Simulation summary

We ran DFT (r2SCAN) on Cu2IrO4 (Imma) and found that its enthalpy of formation is -0.74 eV per atom.
We ran MACE-MPA-0+D3(BJ) (machine-learned potential) on CaSbNO₂ (Ima2, orthorhombic) and found that its enthalpy of formation is -1.54 eV per atom.
We ran PBE0 on Sr₃Cr₂O₈ (R3̄m, rhombohedral) and found that its enthalpy of formation is -2.45 eV per atom.
We ran DFT (r2SCAN) on Sr₃ZnPdO₆ (R3̄c, rhombohedral) and found that its enthalpy of formation is -2.20 eV per atom.
We ran r2SCAN+D4 on W₆PoSe₆S₅ (P31m, trigonal) and found that its enthalpy of formation is -0.66 eV per atom.
When PbAcPuO₆ (P3̄1c, trigonal) is calculated with r2SCAN+U, the enthalpy of formation is -2.45 eV per atom.
When PN₂Br₅ (P1, triclinic) is calculated with HSE06+D3(BJ), the enthalpy of formation is -0.39 eV per atom.
When SrLaPt2P2 (P-3m1) is calculated with DFT (r2SCAN), the enthalpy of formation is -1.41 eV per atom.
When LaSi (Cmcm) is calculated with DFT (r2SCAN), the enthalpy of formation is -0.81 eV per atom. In the lab, LaSi (Pnma) shows a formation enthalpy of -0.65 eV/atom (298 K).
We ran RPA@r2SCAN on MgPt2In (I4/mmm) and found that its enthalpy of formation is -0.74 eV per atom.
When Mn₂TiO₆ (P3̄1m, trigonal) is calculated with DFT (r2SCAN), the enthalpy of formation is -2.32 eV per atom.
We ran r2SCAN+U on MgMn2MoO6 (P-1) and found that its enthalpy of formation is -2.19 eV per atom.